Computed values

Formula	Symmetry	Case	Functional	Surface ionization energy [eV]
chromic fluoride	R-3c, No. 167	(10-14) surface, terminated by a half layer of CrF, with F beneath, from the bulk band edges	r2SCAN+U	10.2